We ran PBEsol+DMFT on HfNbO6Pb2 (R3m) and found that its Sommerfeld coefficient γ is 18.72 mJ/(mol K²).
We ran PBEsol+DMFT on BaMoN$_2$ (P4/nmm) (same cell size and shape as BaSnN$_2$) and found that its Sommerfeld coefficient γ is 15.148 mJ/(mol K²).
We ran PBEsol+DMFT on BCCo2Dy (I4mm) and found that its Sommerfeld coefficient γ is 5.230 mJ/(mol K²).
When HfNi4Li (F-43m) is calculated with PBEsol+DMFT, the Sommerfeld coefficient γ is 17.688 mJ/(mol K²).
When ScZr$_2$NbC$_4$ (Imma) is calculated with PBEsol+DMFT, the Sommerfeld coefficient γ is 3.056 mJ/(mol K²).
When Mo$_2$W$_5$ (R$\bar{3}$m) is calculated with PBEsol+DMFT, the Sommerfeld coefficient γ is 7.490 mJ/(mol K²).
When VReSe$_4$ (Cm) (pressure: 4 GPa) is calculated with PBEsol+DMFT, the Sommerfeld coefficient γ is 5.514 mJ/(mol K²).
We ran PBEsol+DMFT on Mg$_3$CuTi$_4$N$_8$ (P1) and found that its Sommerfeld coefficient γ is 2.46 mJ/(mol K²).